Computed values

| Formula | Space group | Functional | Adsorption energy of S by RPBE [eV] |
|---|---|---|---|
| tetragonal BaLa4Ag5 (001) surface | P4/mmm | RPBE | -2.593 |